{"formula": "LN-type ZnTiO₃", "xc": "r2SCAN+U", "crystal density [g/cm3]": 5.21, "energy relative to competing phases [meV atom⁻¹]": 37, "measured": "ZnTiO3 (R-3): density = 5.12 g/cm³ (298 K)"}
{"formula": "cubic HfAg₂In", "sg": "Fm-3m, #225", "xc": "r²SCAN", "crystal density [g/cm3]": 11.13, "average nearest-neighbour interatomic distance [Å]": 2.911, "a-axis lattice constant [Å]": 6.723, "mean distance d_avg of the 8 nearest atoms from the Hf site [Å]": 2.911}
{"formula": "rhombohedral Ce₂FeRu₃", "sg": "R-3m, #166", "xc": "r²SCAN", "crystal density [g/cm3]": 10.11, "energy relative to competing phases [meV atom⁻¹]": 58, "cohesive energy [eV per atom]": 5.53, "total density of states (TDOS) at EF [per eV per atom]": 0.82}
{"formula": "Ni₇₆Ta₁₀P₁₄ glass", "xc": "r²SCAN", "remark": "a learned potential made the glass", "volumetric mass density [g/cm3]": 9.78}